Calculated properties

r2SCAN + SOC gives n-type carriers in SrZn2As2 [P-3m1, #164] (remark: The undoped crystal's own electrons and holes change the coefficient by 10 μV/K or more up to 10¹⁸ per cm³ at 900 K, and the second set's often at heavier doping and lower temperature too. Those values hang on the gap, and on giving electrons and holes the same relaxation time. r2SCAN usually makes a gap too narrow. HSE06 gives these bands a gap of 1.05 eV) a S (600 K, doping 1e+18 cm⁻³) of -468 uV/K, a S (600 K, doping 1e+19 cm⁻³) of -273 uV/K, a S (600 K, doping 1e+20 cm⁻³) of -102 uV/K and a S (600 K, doping 1e+21 cm⁻³) of -61 uV/K.